Computed values

(0001)-oriented AlSc3N2 surface (P63/mmc) by PBEsol -> surface formation energy 1.76 J/m2
(100)-oriented WO3 surface (P212121), terminated by W over O by r²SCAN -> surface formation energy 0.86 J/m2
(10-13)-oriented ZnMg2BiTe5 surface (P3m1) by rev-vdW-DF2 -> surface formation energy 0.30 J/m2
(110)-oriented ZnBeTe2 surface (I-42d), 4.1 Å thick film by r²SCAN -> surface formation energy 0.29 J/m2